r2SCAN gives ScPtZn3 (P2_1/m) an Im ε_inter at ħω = 3 eV of 14 and an Im ε_inter at ħω = 5 eV of 9.1.

r2SCAN predicts that MnSTe (F-43m) (on the lattice of ReSTe) has a lowest Γ-point phonon frequency excluding acoustic modes (imaginary reported as negative) of 90.80 cm⁻¹.

r2SCAN predicts that TiTaAl6 (P4/mmm) has an electric field gradient V_zz at Ti of -2.48 ×10²¹ V/m², an electric field gradient asymmetry η at the titanium nucleus of 0.00, a Ti NQCC (absolute value) of 14.8 MHz, a highest Ti NQR frequency of 3.18 MHz, an electric field gradient V_zz at Ta of -21.1 ×10²¹ V/m² and an electric field gradient asymmetry η at the tantalum nucleus of 0.00.

r2SCAN predicts that Mn2Hf3S8 (C2/m) (absolute temperature 600 K) has a cubic force at classical thermal amplitudes (% of harmonic) of 26, a four-phonon percentage of the total scattering rate of heat-carrying phonons of 12 and a percentage of κ_lat carried by phonon coherences of 16.